1. Mg3Cu2 (space group P-3m1, No. 164): PET-MAD-S 1.6 (machine-learned potential) cell volume (5 atoms) 89.61 Å³
2. jacobsite (Fe2MnO4): PBE (remark: not the ground state; doubtful) cell volume 612.1 Å³, number of formula units Z 8
3. SnSiO4 (space group I41md, No. 109): r2SCAN cell volume 238.7 Å³, number of atoms in the cell 24
4. HfSn2O6 (space group P-31m, No. 162): PBEsol cell volume 108.9 Å³, number of atoms in the cell 9
5. BaZrIrAl (space group F-43m, No. 216): r2SCAN cell volume 330.4 Å³, number of atoms in the cell 16, volume per atom 20.65 Å³
6. IrPd20AgGe8Te6 (space group Cm, No. 8): r2SCAN cell volume 1274 Å³, number of formula units Z 2, volume per atom 17.69 Å³
7. LiNiO6Cl (space group P312, No. 149): SevenNet-l3i5 (machine-learned potential) cell volume 93.36 Å³, number of atoms in the cell 9, volume per atom 10.37 Å³
8. ZrAuGe (space group P-6m2, No. 187): PBEsol cell volume (6 atoms) 107.2 Å³, volume per atom 17.87 Å³
9. Mn4FeNi3 (space group Pmmm, No. 47): PBEsol cell volume 92.40 Å³, number of formula units Z 1
10. K2CaZrSe4 (space group P2/m, No. 10): r2SCAN+rVV10 cell volume (8 atoms) 220.1 Å³
11. TaIrCo2 (space group P4/mmm, No. 123): MACE-MPA-0 (machine-learned potential) cell volume (4 atoms) 52.94 Å³, volume per atom 13.23 Å³
12. Ga3P2Sb (space group I-4m2, No. 119): r2SCAN+rVV10 cell volume (Z = 2) 271.9 Å³, volume per atom 22.66 Å³
13. Mn2O3 (space group Pbcn, No. 60): r2SCAN cell volume (Z = 4) 196.6 Å³
14. Sr2ZrSe4 (space group P21/c): r2SCAN cell volume (56 atoms) 1581 Å³, volume per atom 28.23 Å³
15. Ga4As3N (space group P-43m, No. 215): r2SCAN cell volume (Z = 1) 155.2 Å³
16. rock-salt RbF: LDA cell volume (8 atoms) 159.8 Å³
17. Tl7Sb6S13 (space group R-3, No. 148): r2SCAN cell volume (hexagonal axes, 78 atoms) 2073 Å³
18. TaNbRh6 (space group P4/mmm, No. 123): r2SCAN cell volume 115.8 Å³, number of formula units Z 1
19. 2H-NbSe2 (space group P63/mmc): HSE06+D3(BJ) cell volume 123.2 Å³, number of atoms in the cell 6
20. Bi2GeTe4 (space group I-4m2, No. 119): PET-OMAD-S (machine-learned potential) cell volume (Z = 2) 452.2 Å³
21. orthorhombic PtSi: PBEsol cell volume 119.1 Å³, number of formula units Z 4
22. W3Zn2CdGe6 (space group Fmmm, No. 69): HSE06 cell volume 766.8 Å³, number of formula units Z 4
23. Ti2IrPtCu2In2 (space group P-4m2, No. 115): r2SCAN cell volume 125.2 Å³, number of atoms in the cell 8
24. In3AlO6 (space group Cm, No. 8): PBE cell volume (20 atoms) 254.8 Å³